Simulation summary

AuGaSeTe [R3m]
functional: PBE+D3(BJ)
cell volume V (hexagonal axes, Z = 3): 294.9 Å³
volume per atom: 24.57 Å³

GaLaOS2 [Pbcm, #57]
functional: HSE12s+SOC
cell volume V: 367.3 Å³
number of atoms in the cell: 20

cubic manganese hexafluorozirconate [Fm-3m, #225]
functional: PBE0
cell volume V (32 atoms): 562.3 Å³
volume per atom: 17.57 Å³

HgMg3Se2Te2 [Amm2, #38]
functional: r2SCAN meta-GGA
cell volume V: 486.5 Å³
number of atoms in the cell: 16

Zn2Be2SeS3 [Pmn21]
functional: r2SCAN meta-GGA
cell volume V: 281.3 Å³
number of formula units Z: 2

RbAl2Ge2 [P-3m1]
functional: r2SCAN meta-GGA
cell volume V (5 atoms): 130.1 Å³

Dy2SeS2 [Pnma, #62]
functional: DFT (PBE)
cell volume V: 547.0 Å³
number of atoms in the cell: 20
volume per atom: 27.35 Å³

RuBa3O5 [Immm, #71]
functional: DFT (PBEsol)
cell volume V (18 atoms): 288.9 Å³